Calculated properties

With a fit to the RPA's screening (on r2SCAN's bands), we obtain for hafnium trisulphide (HfS3) [P21/m] an inverse range of the screening of 1.34 Å⁻¹.
With a fit to the RPA's screening (on r2SCAN's bands), we obtain for CuHgBeAlTe4 [I-4] an inverse range of the screening of 1.18 Å⁻¹.